{"compound": "YInOTe2", "space_group": "P4/nmm", "method": "OFR2", "cell volume V [Å³]": 256.2, "number of atoms in the cell": 10}
{"compound": "VWRe2B4", "space_group": "Pmm2", "method": "r²SCAN", "unit cell volume (8 atoms) [Å³]": 78.56, "volume per atom [Å³]": 9.820}
{"compound": "Ti4WMoBi2", "space_group": "P4/mmm", "method": "r²SCAN", "conventional cell volume [Å³]": 144.5, "number of formula units Z": 1, "volume per atom [Å³]": 18.06}
{"compound": "CaPdBi2", "space_group": "P4/nmm", "method": "r²SCAN+rVV10", "unit cell volume [Å³]": 205.9, "number of atoms in the cell": 8, "volume per atom [Å³]": 25.74}
{"compound": "Cs2NaSb", "space_group": "P6_3/mmc", "method": "r²SCAN+rVV10", "unit-cell volume [Å³]": 355.2, "number of atoms in the cell": 8}
{"compound": "Al3BN2P2", "space_group": "P3m1", "method": "GGA-PBEsol", "unit cell volume [Å³]": 104.5, "number of formula units Z": 1, "volume per atom [Å³]": 13.06}
{"compound": "InAl4P4Sb", "space_group": "R3m", "method": "HSE", "volume of the conventional unit cell (hexagonal axes) [Å³]": 691.9, "number of formula units Z": 3, "volume per atom [Å³]": 23.06}
{"compound": "Zr2In", "space_group": "I4/mmm", "method": "HSEsol", "cell volume V (6 atoms) [Å³]": 131.7, "volume per atom [Å³]": 21.94}
{"compound": "ZrNiGa", "space_group": "P-62m", "method": "r²SCAN", "unit-cell volume (Z = 3) [Å³]": 139.9}
{"compound": "CaGeTe2", "space_group": "Pm", "method": "r²SCAN", "volume of the unit cell (Z = 1) [Å³]": 125.1, "volume per atom [Å³]": 31.26}
{"compound": "Zn3P2O8", "space_group": "P-1", "method": "r²SCAN", "unit cell volume [Å³]": 145.4, "number of formula units Z": 1}
{"compound": "Ti3VO8", "space_group": "C2/m", "method": "MACE-MPA-0 (machine-learned potential)", "volume of the unit cell [Å³]": 255.5, "number of formula units Z": 2}
{"compound": "InBr", "space_group": "Fm-3m", "method": "HISS", "cell volume V (8 atoms) [Å³]": 294.1, "volume per atom [Å³]": 36.76}
{"compound": "Fe2Au5As3", "space_group": "I4/mmm", "method": "r²SCAN+rVV10", "cell volume V [Å³]": 346.8, "number of atoms in the cell": 20}
{"compound": "MoMnFeGa", "space_group": "F-43m", "method": "OFR2", "volume of the unit cell [Å³]": 194.7, "number of formula units Z": 4}
{"compound": "SrZrPd2Sb2", "space_group": "R3m", "method": "GGA-PBEsol", "unit cell volume (hexagonal axes, Z = 3) [Å³]": 426.3, "volume per atom [Å³]": 23.68}
{"compound": "KRbLi2Te2", "space_group": "P4mm", "method": "optPBE-vdW", "volume of the conventional unit cell (6 atoms) [Å³]": 189.7}
{"compound": "CaHf4Zn5", "space_group": "P4/mmm", "method": "PET-OMAD-S (machine-learned potential)", "cell volume [Å³]": 183.1, "number of atoms in the cell": 10, "volume per atom [Å³]": 18.31}
{"compound": "Pb3CdSe2Te2", "space_group": "R3m", "method": "r²SCAN+SOC", "unit cell volume (hexagonal axes, Z = 3) [Å³]": 942.9}
{"compound": "rock salt YN", "method": "GGA-PBEsol", "unit-cell volume (8 atoms) [Å³]": 114.0}
{"compound": "NaNbSe2", "space_group": "P6_3/mmc", "method": "optB86b-vdW", "unit cell volume (8 atoms) [Å³]": 162.5}
{"compound": "Ho2Fe2Ge2N", "space_group": "C2/m", "method": "r²SCAN", "cell volume V (Z = 2) [Å³]": 225.5}
{"compound": "Pb2CdS3", "space_group": "I4/mmm", "method": "HSE", "volume of the unit cell (Z = 2) [Å³]": 300.1}
{"compound": "NbSSe", "space_group": "P-3m1", "method": "GFN1-xTB (tight binding)", "volume of the unit cell (6 atoms) [Å³]": 102.4, "volume per atom [Å³]": 17.07}